Computed values

Crystal & Symmetry & Case & Method & Remark & Result \\
\hline
Tb3CuSiS7 & P63 & - & DFT (r2SCAN) & without LO-TO splitting & highest zone-center phonon frequency 561 cm-1 \\
Zn$_{4}$FeSc$_{2}$Ge$_{2}$ & I4/mmm & spins alternating (110) planes & hybrid DFT (HSE06) & - & density of states within about 0.4 eV of the Fermi level 0.265 states/eV per atom; largest spin moment on one atom 2.908 μB \\
PdCuTe4 & P2/m & - & hybrid DFT (HSE06) & - & density of states within about 0.4 eV of the Fermi level 0.418 states/eV per atom \\
orthorhombic bismuth metasilicate (100) deposited on orthorhombic tantalum(V) nitride (110) & - & - & r2SCAN+rVV10 & - & work of separation 1.86 J/m²; shortest distance across 2.03 Å; interface dipole -0.750 eV \\
M-terbium tantalate & - & Ti$_\text{Ta}$ center & r2SCAN with HSE06 band edges & further charges may be stable; 4f levels left out & transition level above valence band (0/-1) 1.12 eV; transition level below conduction band (0/-1) 4.59 eV; transition level above valence band (-1/-2) 5.20 eV; transition level below conduction band (-1/-2) 0.51 eV \\
niggliite (SnPt) & - & - & PET-OMat-S (machine-learned potential) & - & lowest optical phonon at the zone centre (negative if imaginary) 76.25 cm⁻¹ \\
ZnAu$_{4}$Sc$_{3}$ & P4/mmm & - & DFT (r2SCAN) & - & field gradient Vzz (Zn) -1.59 ×10²¹ V/m²; field gradient's asymmetry (Zn) 0.00; quadrupole coupling size (Zn) 4.70 MHz; highest NQR line (Zn) 1.41 MHz \\
MgCo5(P2O7)4 & P-1 & - & r2SCAN+U & - & field gradient Vzz (Mg) -3.23 ×10²¹ V/m²; field gradient's asymmetry (Mg) 0.68; quadrupole coupling size (Mg) 15.5 MHz; highest NQR line (Mg) 4.34 MHz \\
cobalt phosphosulfide & Pmn2$_{1}$ & +2% uniaxial strain along [100] & DFT (r2SCAN) & without LO-TO splitting & highest zone-center phonon frequency 469 cm-1 \\
Ac$_{2}$PH$_{2}$Br & P$\bar{3}$m1 & - & HISS+SOC & - & calculated band gap 2.54 eV \\
CoHf$_{2}$N & Cmcm & -0.8% uniaxial strain along [010] & PET-MAD-S 1.6 (machine-learned potential) & - & lowest optical phonon at the zone centre (negative if imaginary) 57.79 cm⁻¹ \\
OsNaAsO$_{6}$ & C2 & - & r2SCAN shifted to the HSE06 gap & - & refractive index at 589 nm (along b) 2.15; refractive index at 589 nm (at 26° from c) 2.45; refractive index at 589 nm (at 52° from a) 2.14 \\
Sc2TiZnN & P4/mmm & -4.5% uniaxial strain along [001] & vdW-DF-C09 & - & density of states within about 0.2 eV of the Fermi level 0.695 states/eV per atom \\
InNbO4 & P2/c & - & HSE06+BSE & - & binding energy of the lowest direct exciton 0.540 eV; energy of the lowest bright exciton 4.463 eV; refractive index at 589 nm with excitons 2.316 \\
Y2MgRh4P3 & P-4m2 & - & DFT (r2SCAN) & - & interband ε2 (0.5 eV) 46; interband ε2 (0.75 eV) 36; interband ε2 (1 eV) 29; interband ε2 (1.25 eV) 30; interband ε2 (1.5 eV) 20; interband ε2 (2 eV) 13 \\
CoNi2Si3P6 & C2 & - & DFT (r2SCAN) & - & mean distance from Ni to its 4 nearest neighbours 2.186 Å; mean distance from Co to its 4 nearest neighbours 2.154 Å \\
Al$_{4}$AuPd$_{3}$ & R3 & - & DFT (r2SCAN) & - & absorption of a small sphere in water (400 to 700 nm) 13 μm²/μm³; absorption of a small sphere in water (700 to 1350 nm) 5.1 μm²/μm³ \\
RhCdNa$_{2}$F$_{8}$ & Cmmm & - & r2SCAN shifted to the HSE06 gap & - & calculated onset above band gap 0.37 eV; onset of direct absorption at 10 per μm 4.94 eV; direct absorption at 589 nm 0.00 per μm; efficiency of an ideal solar cell 0.5 μm thick by direct absorption 5.7 % \\
LuMn2Si2 & I4/mmm & - & PBEsol+SOC & - & net magnetic moment 0.67 μB/atom \\
Hf$_{5}$Si$_{3}$ & P6$_{3}$/mcm & Gd$_\text{Hf}$ center (8-fold site), 1 in 20 & DFT (PBEsol) & - & density of states within about 0.4 eV of the Fermi level 0.497 states/eV per atom; spin polarisation near the Fermi level -1.70 %; net spin moment of the cell 7.07 μB; largest spin moment on one atom 7.000 μB \\
fcc palladium(110) deposited on orthorhombic ditungsten carbide (101) & - & - & r2SCAN+rVV10 & - & work of separation 4.85 J/m²; shortest distance across 2.19 Å; contact potential 0.613 eV \\
AuSbO$_{3}$ & C2/m & mobile electrons & r2SCAN + spin-orbit coupling & The undoped crystal's own electrons and holes change the coefficient by 10 μV/K or more up to 10²⁰ per cm³ at 300 K, up to 10²⁰ at 600 K and up to 10²⁰ at 900 K, and the second set's often at heavier doping and lower temperature too. Those values hang on the overlap, and on giving electrons and holes the same relaxation time. r2SCAN can close a real gap. HSE06 gives these bands a gap of 0.44 eV & Seebeck coefficient at 900 K (doping 1e+18 per cm³) -33 μV/K; Seebeck coefficient at 900 K (doping 1e+19 per cm³) -36 μV/K; Seebeck coefficient at 900 K (doping 1e+20 per cm³) -61 μV/K; Seebeck coefficient at 900 K (doping 1e+21 per cm³) -49 μV/K \\
In$_{2}$Pd$_{3}$AgAu$_{2}$ & C222 & - & DFT (PBEsol) & - & density of states within about 0.2 eV of the Fermi level 0.353 states/eV per atom; shear modulus (Hill average) 32.63 GPa; Young's modulus (Hill average) 91.34 GPa; Poisson's ratio (Hill average) 0.400; longitudinal speed of sound in a polycrystal 3.856 km/s; transverse speed of sound in a polycrystal 1.577 km/s \\
CaZnSiO$_{4}$·H$_{2}$O & Cc & - & DFT (r2SCAN) & signs depend on the cell's orientation & piezoelectric stress coefficient (e31) 0.12 C/m²; piezoelectric stress coefficient (e32) -0.09 C/m²; piezoelectric stress coefficient (e33) 0.37 C/m²; piezoelectric stress coefficient (e35) -0.06 C/m² \\
hexagonal hafnium(10$\bar{1}$0) deposited on orthorhombic magnesium silicon nitride (100) & - & - & r2SCAN+rVV10 & - & shortest distance across 2.02 Å; interface dipole 0.405 eV \\
CaAgTeF & P4/nmm & - & DFT (r2SCAN) & without LO-TO splitting & highest zone-center phonon frequency 279 cm-1 \\
Cd$_{2}$Si & Fm$\bar{3}$m & - & hybrid DFT (HSE06) & - & lowest optical phonon at the zone centre (negative if imaginary) 104.5 cm⁻¹ \\
ZnCuLaCa & F$\bar{4}$3m & - & DFT (r2SCAN) & - & calculated band gap 0.00 eV \\
NpNTe & P4/nmm & - & r2SCAN+rVV10 & - & volume 19.5 Å³/atom \\
Al$_{3}$TiSc$_{2}$ & P6$_{3}$/mmc & - & DFT (r2SCAN) & - & net magnetic moment 0.00 μB/atom \\
Ca$_{5}$BaSi$_{2}$O$_{2}$ & Imm2 & - & PET-OMAD-S (machine-learned potential) & - & shear modulus (Hill average) 33.41 GPa; Young's modulus (Hill average) 83.59 GPa; highest zone-centre vibration of the computed cell 400.7 cm⁻¹; energy of mixing from Ca3SiO and Ba3SiO in the Imma structure 58.61 meV/atom; Poisson's ratio (Hill average) 0.251; longitudinal speed of sound in a polycrystal 5.586 km/s \\
KO3 & I4/mcm & - & DFT (r2SCAN) & - & elastic constant (C11) 43.1 GPa; elastic constant (C12) 14.6 GPa; elastic constant (C13) 12.3 GPa; elastic constant (C33) 36.8 GPa; elastic constant (C44) 8.5 GPa; elastic constant (C66) 10.8 GPa \\